* GdS₃Tl₃ in P2₁/m, #11: r2SCAN+rVV10 separation of the two highest valence bands in the VBM spin channel 0.16 eV
* Au₂GaNiO₆ in C2/c, #15: r2SCAN+U separation of the two highest valence bands in the VBM spin channel 0.00 eV
* Cs₂MnNp₂S₆ in C2/m, #12: r2SCAN+rVV10 separation of the two highest valence bands in the VBM spin channel 0.07 eV
* Fe₂Li₂NpO₆ in C2/m, #12: r2SCAN+U separation of the two highest valence bands in the VBM spin channel 0.00 eV
* Ag₂HNi₃O₁₂P₃ in Ima2, #46: r2SCAN+U separation of the two highest valence bands in the VBM spin channel 0.05 eV
* LaMn₃O₁₂Rh₄ in Im-3, #204: r2SCAN+U separation of the two highest valence bands in the VBM spin channel 0.00 eV
* Cl₁₂Cu₅Pd in P-1, #2: r2SCAN+rVV10 separation of the two highest valence bands in the VBM spin channel 0.00 eV
* F₆K₂NiTl in R-3, #148: r2SCAN+U separation of the two highest valence bands in the VBM spin channel 0.36 eV
* Ac3NpO6Cl3 in P63/m: r2SCAN separation of the two highest valence bands in the VBM spin channel 0.74 eV
* FeU2Se5 in C2/c: r2SCAN separation of the two highest valence bands in the VBM spin channel 0.22 eV
* Br₂FInV in P4/mmm, #123: r2SCAN+U separation of the two highest valence bands in the VBM spin channel 0.00 eV
* MnHC₂O₃ in P2₁/c, #14: r2SCAN separation of the two highest valence bands in the VBM spin channel 0.02 eV
* AlBa₂O₆W in I4/mmm, #139: r2SCAN+U separation of the two highest valence bands in the VBM spin channel 1.85 eV
* La₃NpS₈Tl₄ in R-3m, #166: r2SCAN+rVV10 separation of the two highest valence bands in the VBM spin channel 0.01 eV
* Br₄MnNaTl in P2₁/m, #11: r2SCAN+U+rVV10 separation of the two highest valence bands in the VBM spin channel 0.04 eV
* MgNi4O8 in R-3m: r2SCAN+U separation of the two highest valence bands in the VBM spin channel 0.26 eV
* Ra4LaIr3O12 in C2/m: r2SCAN separation of the two highest valence bands in the VBM spin channel 0.09 eV
* Ag₂CoF₆Mg in P2₁/c, #14: r2SCAN+U separation of the two highest valence bands in the VBM spin channel 0.00 eV
* Rb2Mn(SeO4)2·6H2O in P21/c: r2SCAN+U separation of the two highest valence bands in the VBM spin channel 0.00 eV, energy distance to the opposite-spin VBM 1.85 eV
* Ag₃CuF₆ in R-3, #148: r2SCAN separation of the two highest valence bands in the VBM spin channel 0.00 eV
* Ag₅Cl₈K in P-1, #2: r2SCAN+rVV10 separation of the two highest valence bands in the VBM spin channel 0.10 eV
* CaLi₂NpSe₄ in P2/m, #10: r2SCAN separation of the two highest valence bands in the VBM spin channel 0.00 eV
* B₂Ba₂MnO₆ in R-3m, #166: r2SCAN+U separation of the two highest valence bands in the VBM spin channel 0.33 eV
* F₂HMn₂O₃P in Pnma, #62: r2SCAN+U separation of the two highest valence bands in the VBM spin channel 0.00 eV
* Br₄CsMnRb in P2₁/m, #11: r2SCAN+U+rVV10 separation of the two highest valence bands in the VBM spin channel 0.24 eV
* KBeUS4 in P21/m: r2SCAN separation of the two highest valence bands in the VBM spin channel 0.23 eV
* Br₆SrTlU in P-31c, #163: r2SCAN+U separation of the two highest valence bands in the VBM spin channel 0.00 eV, energy distance to the opposite-spin VBM 1.85 eV
* Cs₂NpPbS₄ in P2/m, #10: r2SCAN+rVV10 separation of the two highest valence bands in the VBM spin channel 0.20 eV
* AmO₈P₂V in C2/m, #12: r2SCAN+U separation of the two highest valence bands in the VBM spin channel 0.02 eV
* Na₅NpTe₄ in Immm, #71: r2SCAN+rVV10 separation of the two highest valence bands in the VBM spin channel 0.00 eV
* GdGeKS₄ in P2₁, #4: r2SCAN+rVV10 separation of the two highest valence bands in the VBM spin channel 0.10 eV
* Cu₂O₅P in Pnnm, #58: r2SCAN separation of the two highest valence bands in the VBM spin channel 0.00 eV